Computed values

- VWRu (P4/nmm), (100)-oriented surface, 7.6 Å thick film: PBEsol+DMFT electronic specific heat coefficient Cel/T 9.795 mJ/(mol K²)
- trigonal Cr2S3: r2SCAN S_vib(50 K) 5.0 J/(mol K), S_vib(100 K) 25.0 J/(mol K), S_vib(200 K) 75.5 J/(mol K), S_vib(298 K) 116.0 J/(mol K), S_vib(600 K) 197.0 J/(mol K), S_vib(1000 K) 259.5 J/(mol K)